DFT results

A vacancy–La defect pair (VF–LaCa) in cubic CaF2 was studied in PBE0, where its (+1/0) level relative to the valence band maximum equals 8.11 eV, its acceptor ionization energy (0/−1) equals 9.32 eV and its (−1/−2) level relative to the valence band maximum equals 9.80 eV. Within r²SCAN, ClF6K (R-3, No. 148) is found to have a hole effective mass (harmonic mean over directions) of 4.074 m0.